crystal	space group	functional	result
ErVB₄	No. 55	DFT (r2SCAN)	bare conduction-electron plasma energy Ep 1.89 eV; minimum unscreened plasma energy over polarizations 1.45 eV; lowest volume plasmon energy Ep 20.61 eV; percentage of solar radiation absorbed by an opaque slab 50 %; light transmittance τv of a 10 nm layer 26 %; width of the hyperbolic region 0.00 eV
ZrAu₆Zn	No. 12	DFT (r2SCAN)	bare conduction-electron plasma energy Ep 4.12 eV; minimum unscreened plasma energy over polarizations 3.17 eV; localised surface plasmon Q factor (−ε1/ε2) for 633 nm light 0.10; percentage of solar radiation absorbed by an opaque slab 39 %; light transmittance τv of a 10 nm layer 20 %; width of the hyperbolic region 0.00 eV
TaNbMnB₄	No. 44	DFT (r2SCAN)	bare conduction-electron plasma energy Ep 4.18 eV; minimum unscreened plasma energy over polarizations 3.60 eV; lowest volume plasmon energy Ep 23.23 eV; percentage of solar radiation absorbed by an opaque slab 43 %; light transmittance τv of a 10 nm layer 22 %; width of the hyperbolic region 0.00 eV
CuGeAs₂	No. 122	DFT (r2SCAN)	bare conduction-electron plasma energy Ep 4.18 eV; minimum unscreened plasma energy over polarizations 4.06 eV; lowest volume plasmon energy Ep 17.02 eV; percentage of solar radiation absorbed by an opaque slab 53 %; light transmittance τv of a 10 nm layer 51 %; width of the hyperbolic region 0.00 eV
ScMn₄P₂	No. 136	DFT (r2SCAN)	bare conduction-electron plasma energy Ep 2.02 eV; minimum unscreened plasma energy over polarizations 1.84 eV; lowest volume plasmon energy Ep 19.51 eV; percentage of solar radiation absorbed by an opaque slab 47 %; light transmittance τv of a 10 nm layer 23 %; width of the hyperbolic region 0.00 eV
Ag₆InBi	No. 25	DFT (r2SCAN)	bare conduction-electron plasma energy Ep 5.67 eV; minimum unscreened plasma energy over polarizations 5.10 eV; localised surface plasmon Q factor (−ε1/ε2) for 633 nm light 0.80; percentage of solar radiation absorbed by an opaque slab 30 %; light transmittance τv of a 10 nm layer 24 %; width of the hyperbolic region 0.00 eV
Y₅Au₄In	No. 123	DFT (r2SCAN)	bare conduction-electron plasma energy Ep 4.52 eV; minimum unscreened plasma energy over polarizations 4.01 eV; lowest volume plasmon energy Ep 11.08 eV; localised surface plasmon Q factor (−ε1/ε2) for 633 nm light 0.24; percentage of solar radiation absorbed by an opaque slab 42 %; light transmittance τv of a 10 nm layer 39 %
HfIr₆Si₄	No. 187	DFT (r2SCAN)	bare conduction-electron plasma energy Ep 2.56 eV; minimum unscreened plasma energy over polarizations 2.42 eV; percentage of solar radiation absorbed by an opaque slab 51 %; light transmittance τv of a 10 nm layer 22 %; width of the hyperbolic region 0.00 eV; mean imaginary dielectric constant ε₂ due to interband transitions at wavelengths of 800 to 2500 nm 23
PdPt₂	No. 139	DFT (r2SCAN)	bare conduction-electron plasma energy Ep 7.64 eV; minimum unscreened plasma energy over polarizations 7.51 eV; localised surface plasmon Q factor (−ε1/ε2) for 633 nm light 1.1; percentage of solar radiation absorbed by an opaque slab 21 %; light transmittance τv of a 10 nm layer 19 %; width of the hyperbolic region 0.00 eV
YRuZn	Imma	DFT (r2SCAN)	bare conduction-electron plasma energy Ep 4.35 eV; minimum unscreened plasma energy over polarizations 4.14 eV; lowest volume plasmon energy Ep 14.76 eV; localised surface plasmon Q factor (−ε1/ε2) for 633 nm light 0.20; percentage of solar radiation absorbed by an opaque slab 39 %; light transmittance τv of a 10 nm layer 22 %
Mg₂AgGa₂	No. 12	DFT (r2SCAN)	bare conduction-electron plasma energy Ep 6.52 eV; minimum unscreened plasma energy over polarizations 5.76 eV; lowest volume plasmon energy Ep 12.32 eV; localised surface plasmon Q factor (−ε1/ε2) for 633 nm light 0.19; percentage of solar radiation absorbed by an opaque slab 28 %; light transmittance τv of a 10 nm layer 15 %
zvyagintsevite (Pd₃Pb)	-	DFT (r2SCAN)	bare conduction-electron plasma energy Ep 1.81 eV; lowest volume plasmon energy Ep 20.70 eV; localised surface plasmon Q factor (−ε1/ε2) for 633 nm light 0.43; percentage of solar radiation absorbed by an opaque slab 34 %; light transmittance τv of a 10 nm layer 14 %; mean imaginary dielectric constant ε₂ due to interband transitions at wavelengths of 800 to 2500 nm 43
Ta₆Nb₂Au	No. 12	DFT (r2SCAN)	bare conduction-electron plasma energy Ep 3.59 eV; minimum unscreened plasma energy over polarizations 3.34 eV; lowest volume plasmon energy Ep 21.33 eV; localised surface plasmon Q factor (−ε1/ε2) for 633 nm light 0.43; percentage of solar radiation absorbed by an opaque slab 33 %; light transmittance τv of a 10 nm layer 20 %
LaIrAl₂	No. 166	DFT (r2SCAN)	bare conduction-electron plasma energy Ep 5.00 eV; minimum unscreened plasma energy over polarizations 3.08 eV; lowest volume plasmon energy Ep 14.37 eV; localised surface plasmon Q factor (−ε1/ε2) for 633 nm light 0.20; percentage of solar radiation absorbed by an opaque slab 44 %; light transmittance τv of a 10 nm layer 38 %
Au₂Sn	No. 62	DFT (r2SCAN)	bare conduction-electron plasma energy Ep 6.29 eV; minimum unscreened plasma energy over polarizations 6.04 eV; lowest volume plasmon energy Ep 10.59 eV; localised surface plasmon Q factor (−ε1/ε2) for 633 nm light 1.0; percentage of solar radiation absorbed by an opaque slab 22 %; light transmittance τv of a 10 nm layer 17 %
CaPt₂InSi	No. 129	DFT (r2SCAN)	bare conduction-electron plasma energy Ep 5.10 eV; minimum unscreened plasma energy over polarizations 4.22 eV; lowest volume plasmon energy Ep 14.14 eV; localised surface plasmon Q factor (−ε1/ε2) for 633 nm light 0.74; percentage of solar radiation absorbed by an opaque slab 33 %; light transmittance τv of a 10 nm layer 38 %
YNi3CuAl	P2/m	DFT (r2SCAN)	bare conduction-electron plasma energy Ep 4.67 eV; minimum unscreened plasma energy over polarizations 4.20 eV; lowest volume plasmon energy Ep 14.06 eV; localised surface plasmon Q factor (−ε1/ε2) for 633 nm light 0.46; percentage of solar radiation absorbed by an opaque slab 34 %; light transmittance τv of a 10 nm layer 28 %
La4AgAl	P21/m	DFT (r2SCAN)	bare conduction-electron plasma energy Ep 2.38 eV; minimum unscreened plasma energy over polarizations 2.18 eV; lowest volume plasmon energy Ep 11.18 eV; localised surface plasmon Q factor (−ε1/ε2) for 633 nm light 0.45; percentage of solar radiation absorbed by an opaque slab 36 %; light transmittance τv of a 10 nm layer 24 %
SrLaSi₃	No. 63	DFT (r2SCAN)	bare conduction-electron plasma energy Ep 3.12 eV; minimum unscreened plasma energy over polarizations 2.01 eV; lowest volume plasmon energy Ep 13.38 eV; percentage of solar radiation absorbed by an opaque slab 47 %; light transmittance τv of a 10 nm layer 40 %; width of the hyperbolic region 0.00 eV
Y2Ta2C3	C2/m	DFT (r2SCAN)	bare conduction-electron plasma energy Ep 3.37 eV; minimum unscreened plasma energy over polarizations 2.64 eV; lowest volume plasmon energy Ep 16.52 eV; percentage of solar radiation absorbed by an opaque slab 54 %; light transmittance τv of a 10 nm layer 32 %; width of the hyperbolic region 0.00 eV
Y₂AgAu₂	No. 127	DFT (r2SCAN)	bare conduction-electron plasma energy Ep 4.28 eV; minimum unscreened plasma energy over polarizations 4.16 eV; lowest volume plasmon energy Ep 11.15 eV; localised surface plasmon Q factor (−ε1/ε2) for 633 nm light 0.88; percentage of solar radiation absorbed by an opaque slab 37 %; light transmittance τv of a 10 nm layer 45 %
ScCu₃	No. 166	DFT (r2SCAN)	bare conduction-electron plasma energy Ep 4.34 eV; minimum unscreened plasma energy over polarizations 4.13 eV; lowest volume plasmon energy Ep 12.62 eV; localised surface plasmon Q factor (−ε1/ε2) for 633 nm light 0.56; percentage of solar radiation absorbed by an opaque slab 33 %; light transmittance τv of a 10 nm layer 36 %
Rh₂MnSi	No. 123	DFT (r2SCAN)	bare conduction-electron plasma energy Ep 3.31 eV; minimum unscreened plasma energy over polarizations 2.82 eV; lowest volume plasmon energy Ep 18.54 eV; percentage of solar radiation absorbed by an opaque slab 49 %; light transmittance τv of a 10 nm layer 31 %; width of the hyperbolic region 0.00 eV
Sr₃Au₄Sn₄	No. 71	DFT (r2SCAN)	bare conduction-electron plasma energy Ep 4.24 eV; minimum unscreened plasma energy over polarizations 2.50 eV; lowest volume plasmon energy Ep 11.55 eV; localised surface plasmon Q factor (−ε1/ε2) for 633 nm light 0.51; percentage of solar radiation absorbed by an opaque slab 40 %; light transmittance τv of a 10 nm layer 39 %
La₅Al₄Br₄	No. 140	r2SCAN+rVV10	bare conduction-electron plasma energy Ep 1.73 eV; minimum unscreened plasma energy over polarizations 1.49 eV; lowest volume plasmon energy Ep 11.21 eV; percentage of solar radiation absorbed by an opaque slab 53 %; light transmittance τv of a 10 nm layer 33 %; width of the hyperbolic region 0.00 eV
Mg2Ag8Al	Immm	DFT (r2SCAN)	bare conduction-electron plasma energy Ep 6.25 eV; minimum unscreened plasma energy over polarizations 4.78 eV; lowest volume plasmon energy Ep 7.41 eV; localised surface plasmon Q factor (−ε1/ε2) for 633 nm light 3.0; percentage of solar radiation absorbed by an opaque slab 18 %; light transmittance τv of a 10 nm layer 41 %
Y₃Pt₂Sn₃	No. 63	DFT (r2SCAN)	bare conduction-electron plasma energy Ep 2.70 eV; minimum unscreened plasma energy over polarizations 2.08 eV; lowest volume plasmon energy Ep 13.76 eV; percentage of solar radiation absorbed by an opaque slab 49 %; light transmittance τv of a 10 nm layer 29 %; width of the hyperbolic region 0.00 eV
CaScPt₂Ga	No. 119	DFT (r2SCAN)	bare conduction-electron plasma energy Ep 4.17 eV; lowest volume plasmon energy Ep 13.13 eV; percentage of solar radiation absorbed by an opaque slab 47 %; light transmittance τv of a 10 nm layer 39 %; width of the hyperbolic region 0.00 eV; mean imaginary dielectric constant ε₂ due to interband transitions at wavelengths of 800 to 2500 nm 24
TiMoGe	No. 62	DFT (r2SCAN)	bare conduction-electron plasma energy Ep 3.23 eV; minimum unscreened plasma energy over polarizations 2.92 eV; lowest volume plasmon energy Ep 20.26 eV; percentage of solar radiation absorbed by an opaque slab 44 %; light transmittance τv of a 10 nm layer 19 %; width of the hyperbolic region 0.00 eV
La₂Ag₃Al₄Sn	No. 115	DFT (r2SCAN)	bare conduction-electron plasma energy Ep 4.33 eV; minimum unscreened plasma energy over polarizations 2.98 eV; lowest volume plasmon energy Ep 12.34 eV; localised surface plasmon Q factor (−ε1/ε2) for 633 nm light 0.13; percentage of solar radiation absorbed by an opaque slab 42 %; light transmittance τv of a 10 nm layer 22 %
Pt₁₂ZnIn₃	No. 123	DFT (r2SCAN)	bare conduction-electron plasma energy Ep 4.73 eV; minimum unscreened plasma energy over polarizations 4.27 eV; lowest volume plasmon energy Ep 22.83 eV; percentage of solar radiation absorbed by an opaque slab 37 %; light transmittance τv of a 10 nm layer 13 %; width of the hyperbolic region 0.00 eV